Simulation summary

C20H22O6 (space group C2) by HSE06 hybrid DFT => computed band gap 5.14 eV
Mn2TlRbBr8 (space group P-3) by r2SCAN+U+rVV10 => computed band gap 1.05 eV
Fe0.75Cu2.25Sn (space group P63/mmc), random alloy by r2SCAN meta-GGA => mixing energy 65.5 meV/atom, interaction parameter 0.466 eV per shared site, net spin moment 0.52 μB/atom, density 8.90 g/cm³, volume above Vegard's law 0.7 %
Zr3As (space group P42/n), (211) surface by r2SCAN meta-GGA => work function 3.81 eV
SrLa2Ag (space group P4mm), (110) surface, 5.3 Å film by HSE06 hybrid DFT (remark: doubtful) => work function 2.49 eV
P-6m2 WN(0001) on Pnma Sr3SiO(010) by r2SCAN+rVV10 (remark: this method failed a lab check: work of separation) => work of separation 3.33 J/m²
W(BO3)2 (space group C2/m) by r2SCAN+rVV10 shifted to the HSE06 gap => refractive index at 589 nm (perpendicular to the ab plane) 1.90, refractive index at 589 nm (along a) 2.16, refractive index at 589 nm (along b) 2.16
AlGaSrTe4 (space group P4/nbm) by r2SCAN+rVV10 => electrons per atom (filled shells, Ga 4s) 1.1, band centre from the valence band top (filled shells, Ga 4s) -6.54 eV, electrons per atom (filled shells, Ga 4p) 1.9, electrons per atom (filled shells, Al 3p) 1.8, electrons per atom (filled shells, Te 5s) 1.7, band centre from the valence band top (filled shells, Te 5s) -10.43 eV
Cu2BaSe2 (space group I4/mmm) by DFT (PBEsol) => lowest optical phonon at the zone centre (negative if imaginary) 50.90 cm⁻¹
K(110)/Al-terminated 211 MAX-structured Ti2AlC(0001) interface by r2SCAN+rVV10 => work of separation 0.690 J/m², work of adhesion (at most twice the metal's surface energy) 0.265 J/m², contact angle 0 degrees, spacing 3.11 Å
PdGdP (space group P63/mmc) by r2SCAN meta-GGA => net moment 2.36 μB/atom
ordered CrBr0.5Cl1.5 (space group Pm) by r2SCAN+U+rVV10 => energy above hull 5 meV/atom, density 3.38 g/cm³
In2Zn2Au4Ba3 (space group P-3m1) by r2SCAN meta-GGA => permittivity at 633 nm (ε1) -6.6, permittivity at 633 nm (ε2) 13
HgAg2GeSeS3 (space group Cm) by r2SCAN meta-GGA => hole mass (along b) 0.47 m_e, hole mass (at 16° from the normal to the ab plane) 1.6 m_e, hole mass (at 16° from a) 2.8 m_e
Li2VAsO7C (space group P21/m) by r2SCAN meta-GGA => electrons per atom (filled shells, As 4p) 1.2, band centre from the valence band top (filled shells, As 4p) -7.12 eV, electrons per atom (filled shells, O 2p) 4.9, band centre from the valence band top (filled shells, O 2p) -4.95 eV
Zr(0001)/scheelite-structured PbWO4(101) interface by r2SCAN+rVV10 (remark: the interface didn't stay intact) => spacing 0.82 Å